DFT results

## cesium strontium zinc chloride CsSrZnCl5 (C2/c)
r2SCAN+rVV10 results
energy above the ground-state hull: 69 meV/atom
cohesive energy: 3.57 eV atom⁻¹
density: 2.92 g/cc

## Zn3V2TeO10 (P21/c)
DFT (r2SCAN) results
energy above the ground-state hull: 0.0 meV/atom
cohesive energy: 4.74 eV atom⁻¹
density: 4.48 g/cc
E_form (SOC): -1.961 eV atom⁻¹
measured: Zn3V2TeO10 (monoclinic): density 4.447 g/cm³ (from X-ray cell)

## Cs2AlBS4 (Fddd)
r2SCAN+rVV10 results
energy above the ground-state hull: 48 meV/atom
cohesive energy: 4.24 eV atom⁻¹
density: 3.21 g/cc

## radium scandium osmium oxide Ra2ScOsO6 (Fm-3m)
DFT (r2SCAN) results
energy above the ground-state hull: 0.0 meV/atom
cohesive energy: 5.90 eV atom⁻¹
density: 9.24 g/cc
E_form (SOC): -2.687 eV atom⁻¹

## BaSrCu3AmO7 (Pmm2)
r2SCAN+U results
remark: One compound that might be among its lowest competing phases, Ba8Sr2Cu15Am5O35 (structure by analogy, space group Pmm2, with 65 atoms in its primitive cell), went uncalculated, so the energy above the hull may be too low
energy above the ground-state hull: 68 meV/atom

## cesium potassium fluoride CsK5F6 (C2/m)
DFT (r2SCAN) results
energy above the ground-state hull: 19 meV/atom
cohesive energy: 3.75 eV atom⁻¹
density: 3.03 g/cc

## NaAlSbH (R-3m)
DFT (r2SCAN) results
energy above the ground-state hull: 0.0 meV/atom
cohesive energy: 2.77 eV atom⁻¹
density: 3.23 g/cc
E_form (SOC): -0.380 eV atom⁻¹

## TlSrSbI6 (P312)
r2SCAN+rVV10 results
energy above the ground-state hull: 47 meV/atom
cohesive energy: 2.69 eV atom⁻¹
density: 4.78 g/cc
E_form (SOC): -0.901 eV atom⁻¹

## tantalum vanadium oxide TaVO5 (P4/n)
DFT (r2SCAN) results
energy above the ground-state hull: 26 meV/atom
cohesive energy: 6.64 eV atom⁻¹
density: 5.70 g/cc
E_form (SOC): -2.805 eV atom⁻¹

## potassium bismuth plutonium selenide K2BiPuSe4 (P2/m)
r2SCAN+rVV10 results
energy above the ground-state hull: 0.0 meV/atom
cohesive energy: 3.75 eV atom⁻¹
density: 5.86 g/cc
E_form (SOC): -1.333 eV atom⁻¹

## Sr2YAlCr2O7 (Ima2)
r2SCAN+U results
energy above the ground-state hull: 50 meV/atom
density: 4.95 g/cc

## MgBeSi2As4 (I-4)
DFT (r2SCAN) results
energy above the ground-state hull: 47 meV/atom
cohesive energy: 3.60 eV atom⁻¹
density: 3.82 g/cc

## C8H18N4O6 (P21/c)
r2SCAN+rVV10 results
energy above the ground-state hull: 127 meV/atom
cohesive energy: 4.41 eV atom⁻¹
density: 1.51 g/cc

## C2H6FeO6 (P21/c)
r2SCAN+U+rVV10 results
energy above the ground-state hull: 84 meV/atom
density: 2.14 g/cc

## promethium cobalt bromide Pm6CoBr10 (P-1)
r2SCAN+rVV10 results
remark: 4f levels left out
energy above the ground-state hull: 0.0 meV/atom
density: 5.22 g/cc
total mag. moment w/o 4f contribution: 0.00 μB per formula unit

## Ra2InO3Br (P4/nmm)
DFT (r2SCAN) results
energy above the ground-state hull: 0.0 meV/atom
cohesive energy: 4.55 eV atom⁻¹
density: 7.68 g/cc
E_form (SOC): -2.384 eV atom⁻¹